Computed values

[r2SCAN+U] monoclinic NiGa2GeO6 (space group C2/c, #15), at 600 K: lattice contribution to the thermal conductivity = 9.6 W/(m K), κ_lat without phonon-isotope scattering = 9.7 W/(m K), lattice thermal conductivity including grain-boundary scattering (100 nm grains) = 5.8 W/(m K), lattice heat diffusivity = 2.6 mm²/s, volumetric specific heat at constant volume = 3.64 MJ/(m³ K), heat-capacity-weighted anharmonic phonon linewidth as a percentage of frequency = 2.1
[r2SCAN+rVV10] In3TeSe3 (space group R-3), at 300 K (remark: metallic, and in good metals electrons carry most of the heat; the lattice part leaves out scattering by electrons, so may be too high): κ_L,a = 1.7 W/(m K), κ_ph ∥ b = 1.7 W/(m K), LTC along the c-axis = 0.57 W/(m K)
[r²SCAN] rhombohedral CaSnB2S6 (space group R-3, #148), at 300 K: lattice contribution to the thermal conductivity = 2.5 W/(m K), κ_lat without phonon-isotope scattering = 2.5 W/(m K), lattice thermal conductivity including grain-boundary scattering (100 nm grains) = 1.7 W/(m K), lattice heat diffusivity = 1.5 mm²/s, volumetric specific heat at constant volume = 1.59 MJ/(m³ K), heat-capacity-weighted anharmonic phonon linewidth as a percentage of frequency = 2.5
[r2SCAN+rVV10] tetragonal CuGa5Te8 (space group P-42m, #111), at 600 K: κ_L,a = 2.4 W/(m K), κ_ph ∥ b = 2.4 W/(m K), LTC along the c-axis = 1.9 W/(m K)
[r²SCAN] rhombohedral Ca3SF3 (space group R-3, #148), at 300 K: lattice contribution to the thermal conductivity = 4.2 W/(m K), κ_lat without phonon-isotope scattering = 4.2 W/(m K), lattice thermal conductivity including grain-boundary scattering (100 nm grains) = 3.3 W/(m K), lattice heat diffusivity = 2.0 mm²/s, volumetric specific heat at constant volume = 2.06 MJ/(m³ K), heat-capacity-weighted anharmonic phonon linewidth as a percentage of frequency = 2.4
[r2SCAN+rVV10] orthorhombic SrBr2 (space group Pnma, #62), at 300 K: κ_L,a = 1.4 W/(m K), κ_ph ∥ b = 1.7 W/(m K), LTC along the c-axis = 1.6 W/(m K)
[r²SCAN] tetragonal KReO4 (space group I41/a, #88), at 300 K: lattice contribution to the thermal conductivity = 0.93 W/(m K), lattice thermal conductivity including grain-boundary scattering (100 nm grains) = 0.82 W/(m K), lattice heat diffusivity = 0.50 mm²/s, volumetric specific heat at constant volume = 1.87 MJ/(m³ K)
[r2SCAN+rVV10] tetragonal Ba2ZrTe2S2 (space group I4/mmm, #139), at 600 K: κ_L,a = 1.8 W/(m K), κ_ph ∥ b = 1.8 W/(m K), LTC along the c-axis = 0.77 W/(m K)
[r²SCAN] rhombohedral Cu2O3 (space group R-3c, #167), at 600 K: lattice contribution to the thermal conductivity = 12 W/(m K), κ_lat without phonon-isotope scattering = 12 W/(m K), lattice thermal conductivity including grain-boundary scattering (100 nm grains) = 8.3 W/(m K), lattice heat diffusivity = 2.9 mm²/s, volumetric specific heat at constant volume = 4.12 MJ/(m³ K), heat-capacity-weighted anharmonic phonon linewidth as a percentage of frequency = 2.1
[r2SCAN+U] Ni2TiO4 (space group Fd-3m), at 600 K: lattice contribution to the thermal conductivity = 11 W/(m K), κ_lat without phonon-isotope scattering = 11 W/(m K), lattice thermal conductivity including grain-boundary scattering (100 nm grains) = 6.7 W/(m K), lattice heat diffusivity = 3.0 mm²/s, volumetric specific heat at constant volume = 3.69 MJ/(m³ K), heat-capacity-weighted anharmonic phonon linewidth as a percentage of frequency = 3.1
[r²SCAN] hexagonal Ti2Sn (space group P63/mmc, #194), at 600 K (remark: metallic, and in good metals electrons carry most of the heat; the lattice part leaves out scattering by electrons, so may be too high): κ_L,a = 4.0 W/(m K), κ_ph ∥ b = 4.0 W/(m K), LTC along the c-axis = 10 W/(m K)
[r²SCAN] orthorhombic BaCaSn (space group Pnma, #62), at 300 K: lattice contribution to the thermal conductivity = 1.6 W/(m K), κ_lat without phonon-isotope scattering = 1.6 W/(m K), lattice thermal conductivity including grain-boundary scattering (100 nm grains) = 1.2 W/(m K), lattice heat diffusivity = 1.5 mm²/s, volumetric specific heat at constant volume = 1.06 MJ/(m³ K), heat-capacity-weighted anharmonic phonon linewidth as a percentage of frequency = 1.4